Calculated properties

With r2SCAN, we obtain for ThNF (space group R-3m) a calculated density of 8.52 g/cm³, an energy above the convex hull of competing phases of 111 meV per atom and an atomisation energy per atom of 6.87 eV/atom.
Calculations on MgS2O7 (space group P-1) with r2SCAN+rVV10 yield a calculated density of 2.55 g/cm³, an energy above the convex hull of competing phases of -62 meV per atom and an atomisation energy per atom of 4.62 eV/atom.
Calculations on Ni2FeO3F (space group C2/m) with r2SCAN+U+rVV10 yield a calculated density of 5.51 g/cm³ and an energy above the convex hull of competing phases of 98 meV per atom.
Calculations on YCH (space group C2/m) with r2SCAN yield a calculated density of 4.33 g/cm³ and a D(EF) of 0.22 per eV per atom.
Calculations on Tl2MnPdF6 (space group P4/mmm) with r2SCAN+U yield a calculated density of 7.31 g/cm³ and an energy above the convex hull of competing phases of 17 meV per atom.
With r2SCAN, we obtain for CuFeCr4S8 (space group F-43m) a calculated density of 3.99 g/cm³, an energy above the convex hull of competing phases of -31 meV per atom and an atomisation energy per atom of 4.24 eV/atom.
Calculations on ScPd5H3 (space group Amm2) with PBEsol yield a calculated density of 9.82 g/cm³ and a D(EF) of 0.19 per eV per atom.
With PBEsol, we obtain for CSi7 (space group P3m1) a calculated density of 2.480 g/cm³, a mean NN distance of 2.179 Å, an a of 3.634 Å, a cell length c of 12.21 Å and a mean distance d_avg of the 4 nearest atoms from the C site of 2.103 Å.